KThPt2Sb2 [P-3m1] by r²SCAN+rVV10 → energy above hull 5 meV/atom, cohesive energy 5.13 eV/atom, states at Fermi level 0.29 per eV per atom, unenhanced Sommerfeld coefficient 4.08 mJ/(mol K²), density 9.14 g/cm³, formation energy with spin-orbit coupling -0.933 eV/atom
Co3TeO8 [R-3m] by r²SCAN+U+rVV10 → energy above hull 144 meV/atom, states at Fermi level 0.04 per eV per atom, unenhanced Sommerfeld coefficient 1.1 mJ/(mol K²), density 5.66 g/cm³, formation energy with spin-orbit coupling -0.991 eV/atom
orthorhombic Nb₁₂RuAl₃ [Pmmm] by DFT (r2SCAN) → energy above hull 13 meV/atom, cohesive energy 6.14 eV/atom, states at Fermi level 0.91 per eV per atom, unenhanced Sommerfeld coefficient 34.2 mJ/(mol K²), density 7.79 g/cm³
YHfCo2Zn [Imm2] by DFT (r2SCAN) → energy above hull 158 meV/atom, cohesive energy 4.47 eV/atom, states at Fermi level 0.54 per eV per atom, unenhanced Sommerfeld coefficient 6.30 mJ/(mol K²), density 8.94 g/cm³, formation energy with spin-orbit coupling -0.188 eV/atom
monoclinic Sr₂Pt₂Bi [C2/c] by r²SCAN+rVV10 → energy above hull 89 meV/atom, cohesive energy 4.62 eV/atom, states at Fermi level 0.48 per eV per atom, unenhanced Sommerfeld coefficient 5.70 mJ/(mol K²), density 10.15 g/cm³, formation energy with spin-orbit coupling -0.825 eV/atom
GdPd2Ga [Pnma] by DFT (r2SCAN) → energy above hull 0.0 meV/atom, cohesive energy 4.65 eV/atom, states at Fermi level 0.52 per eV per atom, unenhanced Sommerfeld coefficient 4.88 mJ/(mol K²), density 9.88 g/cm³
rhombohedral Zn₂Ga₄Al [R3̄m] by DFT (r2SCAN) → energy above hull 131 meV/atom, cohesive energy 2.43 eV/atom, states at Fermi level 0.37 per eV per atom, unenhanced Sommerfeld coefficient 6.09 mJ/(mol K²), density 6.11 g/cm³
hexagonal Sc₃Ni₁₁Si₄ [P6₃/mmc] by DFT (r2SCAN) → energy above hull 85 meV/atom, cohesive energy 5.15 eV/atom, states at Fermi level 0.74 per eV per atom, unenhanced Sommerfeld coefficient 31.3 mJ/(mol K²), density 6.68 g/cm³
orthorhombic La₂Zn₃Al₅ [Ibam] by DFT (r2SCAN) → energy above hull 1 meV/atom, cohesive energy 3.51 eV/atom, states at Fermi level 0.25 per eV per atom, unenhanced Sommerfeld coefficient 5.9 mJ/(mol K²), density 5.03 g/cm³
hexagonal GdAuGe [P6₃mc] by DFT (r2SCAN) → energy above hull 0.0 meV/atom, cohesive energy 4.66 eV/atom, states at Fermi level 0.13 per eV per atom, unenhanced Sommerfeld coefficient 0.96 mJ/(mol K²), density 11.04 g/cm³, formation energy with spin-orbit coupling -0.905 eV/atom
orthorhombic ScRu₄Ga₃ [Pmmm] by DFT (r2SCAN) → energy above hull 25 meV/atom, cohesive energy 5.15 eV/atom, states at Fermi level 0.61 per eV per atom, unenhanced Sommerfeld coefficient 11.44 mJ/(mol K²), density 9.66 g/cm³
orthorhombic La₂ScSn₂ [Immm] by DFT (r2SCAN) → energy above hull 49 meV/atom, cohesive energy 4.50 eV/atom, states at Fermi level 0.47 per eV per atom, unenhanced Sommerfeld coefficient 5.50 mJ/(mol K²), density 6.04 g/cm³, formation energy with spin-orbit coupling -0.818 eV/atom
hexagonal Nb₄SnC₂N [P6̄m2] by DFT (r2SCAN) → energy above hull 64 meV/atom, cohesive energy 6.82 eV/atom, states at Fermi level 0.37 per eV per atom, unenhanced Sommerfeld coefficient 7.04 mJ/(mol K²), density 8.10 g/cm³, formation energy with spin-orbit coupling -0.694 eV/atom
tetragonal BaRhB [P4/nmm] by r²SCAN+rVV10 → energy above hull 7 meV/atom, cohesive energy 5.25 eV/atom, states at Fermi level 0.25 per eV per atom, unenhanced Sommerfeld coefficient 1.80 mJ/(mol K²), density 5.67 g/cm³
tetragonal Ba₂InGa₄Ge₃ [P4̄m2] by DFT (r2SCAN) → energy above hull 83 meV/atom, cohesive energy 3.36 eV/atom, states at Fermi level 0.25 per eV per atom, unenhanced Sommerfeld coefficient 5.9 mJ/(mol K²), density 6.16 g/cm³
orthorhombic Nb₅Zn [Cmmm] by DFT (r2SCAN) → energy above hull 52 meV/atom, cohesive energy 5.62 eV/atom, states at Fermi level 0.98 per eV per atom, unenhanced Sommerfeld coefficient 13.86 mJ/(mol K²), density 8.45 g/cm³
cubic Pd₆Ag₂P [Fm3̄m] by DFT (r2SCAN) → energy above hull 7 meV/atom, cohesive energy 4.02 eV/atom, states at Fermi level 0.35 per eV per atom, unenhanced Sommerfeld coefficient 7.38 mJ/(mol K²), density 10.24 g/cm³
tetragonal Ru₂CrAl [P4/mmm] by DFT (r2SCAN) → energy above hull 0.0 meV/atom, cohesive energy 5.29 eV/atom, states at Fermi level 0.44 per eV per atom, unenhanced Sommerfeld coefficient 4.16 mJ/(mol K²), density 8.91 g/cm³
tetragonal Sc₂HfZn₃ [P4/mmm] by DFT (r2SCAN) → energy above hull 15 meV/atom, cohesive energy 3.48 eV/atom, states at Fermi level 0.65 per eV per atom, unenhanced Sommerfeld coefficient 9.18 mJ/(mol K²), density 7.08 g/cm³, formation energy with spin-orbit coupling -0.342 eV/atom
orthorhombic LiCeZr₂N₄ [Cmcm] by DFT (r2SCAN) → energy above hull 0.0 meV/atom, cohesive energy 6.22 eV/atom, states at Fermi level 0.40 per eV per atom, unenhanced Sommerfeld coefficient 7.52 mJ/(mol K²), density 6.55 g/cm³
tetragonal Mg₃Pd₁₂Sb [P4/mmm] by DFT (r2SCAN) → energy above hull 12 meV/atom, cohesive energy 4.01 eV/atom, states at Fermi level 0.74 per eV per atom, unenhanced Sommerfeld coefficient 28.0 mJ/(mol K²), density 9.89 g/cm³, formation energy with spin-orbit coupling -0.446 eV/atom
tetragonal Ti₂FePd₉ [P4/mmm] by DFT (r2SCAN) → energy above hull 0.0 meV/atom, cohesive energy 4.75 eV/atom, states at Fermi level 0.26 per eV per atom, unenhanced Sommerfeld coefficient 7.2 mJ/(mol K²), density 10.48 g/cm³
hexagonal Hf₆AuSb₂ [P6̄2m] by DFT (r2SCAN) → energy above hull 0.0 meV/atom, cohesive energy 5.70 eV/atom, states at Fermi level 0.55 per eV per atom, unenhanced Sommerfeld coefficient 11.61 mJ/(mol K²), density 13.02 g/cm³, formation energy with spin-orbit coupling -0.535 eV/atom
tetragonal SrMg₂In₉ [P4/mmm] by DFT (r2SCAN) → energy above hull 53 meV/atom, cohesive energy 2.41 eV/atom, states at Fermi level 0.44 per eV per atom, unenhanced Sommerfeld coefficient 12.5 mJ/(mol K²), density 6.33 g/cm³
monoclinic RhPd₃Ge₄ [Pm] by DFT (r2SCAN) → energy above hull 0.0 meV/atom, cohesive energy 4.63 eV/atom, states at Fermi level 0.25 per eV per atom, unenhanced Sommerfeld coefficient 4.64 mJ/(mol K²), density 9.35 g/cm³
tetragonal TiNi₅Zn₄ [P4/mmm] by DFT (r2SCAN) → energy above hull 42 meV/atom, cohesive energy 3.66 eV/atom, states at Fermi level 0.45 per eV per atom, unenhanced Sommerfeld coefficient 10.7 mJ/(mol K²), density 8.42 g/cm³
hexagonal TiMnB [P6̄2m] by DFT (r2SCAN) → energy above hull 45 meV/atom, cohesive energy 5.28 eV/atom, states at Fermi level 0.37 per eV per atom, unenhanced Sommerfeld coefficient 2.64 mJ/(mol K²), density 5.80 g/cm³
orthorhombic Sc₃Ga₄ [Immm] by DFT (r2SCAN) → energy above hull 28 meV/atom, cohesive energy 3.99 eV/atom, states at Fermi level 0.48 per eV per atom, unenhanced Sommerfeld coefficient 7.98 mJ/(mol K²), density 5.26 g/cm³
monoclinic Ba₂Ni₂US₅ [C2/m] by DFT (r2SCAN) → energy above hull 11 meV/atom, cohesive energy 5.02 eV/atom, states at Fermi level 0.24 per eV per atom, unenhanced Sommerfeld coefficient 5.6 mJ/(mol K²), density 5.79 g/cm³, formation energy with spin-orbit coupling -1.660 eV/atom
rhombohedral IrPd₃Al₄ [R3] by DFT (r2SCAN) → energy above hull 40 meV/atom, cohesive energy 5.14 eV/atom, states at Fermi level 0.39 per eV per atom, unenhanced Sommerfeld coefficient 7.44 mJ/(mol K²), density 8.99 g/cm³, formation energy with spin-orbit coupling -0.906 eV/atom
tetragonal Y₃InO [I4/mmm] by DFT (r2SCAN) → energy above hull 64 meV/atom, cohesive energy 5.04 eV/atom, states at Fermi level 0.55 per eV per atom, unenhanced Sommerfeld coefficient 6.45 mJ/(mol K²), density 5.65 g/cm³
trigonal BaLaIr [P3̄m1] by r²SCAN+rVV10 → energy above hull 60 meV/atom, cohesive energy 5.13 eV/atom, states at Fermi level 0.63 per eV per atom, unenhanced Sommerfeld coefficient 4.47 mJ/(mol K²), density 6.74 g/cm³, formation energy with spin-orbit coupling -0.417 eV/atom